Simulation summary

Task: estimate the r2SCAN result for SrTa2O3(PO4)2 (R-3m).
Answer: energy separation ΔE to the next valence band 0.00 eV

Q: What does r2SCAN give for the (210) surface of BHf$_{3}$N$_{3}$Zr (Pm$\bar{3}$m) (top layer HfN (out of Hf$_{2}$BN), then HfZrN$_{2}$ and, on the other side, top layer HfB (out of Hf$_{2}$BN), then HfZrN$_{2}$)?
A: The average surface energy of the two slab faces is 2.59 J m⁻² and the tensile surface stress averaged over both faces and all in-plane directions is 1.7 N/m.